Task: estimate the r²SCAN with HSE06 band edges result for a missing oxygen atom (VO) in PtP₂O₆ (Pmna, no. 53) (atomic position 8i: 0.11, 0.26, 0.83) (remark: further charges may be stable).
Answer: number of unpaired electrons per defect of charge 0 0.00, number of unpaired electrons per defect of charge -1 1 and number of unpaired electrons per defect of charge -2 0.00

Q: What does r²SCAN give for Cu₂Au₅Zn₅ (C2/m, no. 12)?
A: The cell volume per atom is 15 A^3/atom.

Q: What does r²SCAN give for BaTaS₃ (Pnma, no. 62)?
A: The real part of the dielectric function at 633 nm is 5.2 and the optical dielectric constant (imaginary part, 633 nm) is 1.1.

Task: estimate the SevenNet-l3i5 (machine-learned potential) result for LaLuAl₂O₆ (R32, no. 155).
Answer: cell volume per atom 11 A^3/atom

Q: What does HSE give for InUCl4 (C2/c)?
A: The calculated E_g (direct) is 2.88 eV.

Task: estimate the r²SCAN+rVV10 result for the cubic LuMg(110)/cubic HfRu(110) interface.
Answer: work of separation (WoS) 3.23 J/m^2, shortest film–substrate distance 2.82 angstrom and ΔΦ (LuMg relative to HfRu) -0.583 eV

Q: What does r²SCAN give for pseudo-scheelite CsReO₄?
A: The maximum polar-mode LO frequency ω_LO is 1002 cm⁻¹.

Q: What does HSE06+BSE give for BTe (Fmm2, no. 42)?
A: The binding energy of the lowest zero-momentum exciton is 0.317 eV and the refractive index at λ = 589 nm from the Bethe–Salpeter equation is 3.334.

Task: estimate the HSE result for InSbTe4 (C2/m).
Answer: calculated band gap 0.0 eV

Q: What does r²SCAN+rVV10 give for C₈H₄IO₃Re (P2₁2₁2₁, no. 19)?
A: The convex hull distance ΔE_hull is 297 meV atom⁻¹, the E_coh is 5.48 eV/atom, the volumetric mass density is 3.22 g/cm^3 and the formation energy per atom including spin-orbit coupling is -0.233 eV/atom.

Q: What does r²SCAN give for the (112̄1) facet of CaPd₂Cu₃ (P6/mmm, no. 191) (remark: on (11−21), C next to Cu and Pd, O to Ca and Cu)?
A: The r2SCAN E_act for CO₂_ads dissociation is 0.27 eV and the r²SCAN transition state energy for dissociative chemisorption of CO₂ is -0.83 eV.

Q: What does r²SCAN give for Zr₂Ta₂C₃ (C2/m, no. 12)?
A: The cell volume per atom is 14 A^3/atom.